Computed values

compound & space group & functional & remark & net magnetic moment per formula unit [μB] \\
\hline
MgInAlSe$_4$ & I$\bar{4}$ & r2SCAN+rVV10 & - & 0.00 \\
Y$_{10}$Mg$_{11}$In$_{12}$O$_{44}$ & P1 & DFT-r2SCAN & - & 0.00 \\
Tl$_2$VCS & P$\bar{6}$m2 & DFT (LDA) & another spin order may be lower & 0.77 \\
stannite copper cadmium tin sulfide & I$\bar{4}$2m & DFT-r2SCAN & - & 0.00 \\
beta-calcium borohydride & P4$_2$/m & DFT-HSE06 & - & 0.00 \\
V$_2$BC & Cmcm & DFT-r2SCAN & - & 0.00 \\
Ba$_2$VO$_4$ & I4/mmm & rMS-RPBEl & other calculations of this phase find no net moment & 1.00 \\
Ti$_4$Fe$_3$Rh & P4/mmm & DFT-r2SCAN & doubtful & 0.98 \\